DFT results

Compound & Symmetry & Case & Method & Remark & Result \\
\hline
a-As26Ge28Sb15Se31 & - & - & r2SCAN+rVV10 & a learned potential made the glass & harmonic vibrational heat capacity per unit mass at 100 K 0.210 J g⁻¹ K⁻¹; harmonic vibrational heat capacity per unit mass at 150 K 0.252 J g⁻¹ K⁻¹; harmonic vibrational heat capacity per unit mass at 200 K 0.271 J g⁻¹ K⁻¹; harmonic vibrational heat capacity per unit mass at 250 K 0.281 J g⁻¹ K⁻¹; harmonic vibrational heat capacity per unit mass at 300 K 0.287 J g⁻¹ K⁻¹; harmonic vibrational heat capacity per unit mass at 400 K 0.294 J g⁻¹ K⁻¹ \\
GaN & - & substitutional lead impurity at the gallium site, at the allowed chemical potentials that minimize its formation energy & r2SCAN with HSE06 band edges & - & formation energy at the VBM for charge state +1 1.84 eV \\
Bi4CoS7 & C2/m & - & HSE06 & - & theoretical E_g 1.69 eV \\
MgPdSi & P21/c & - & r2SCAN & - & optical dielectric constant (real part, 633 nm) -1.8; ε_2 at 633 nm 16 \\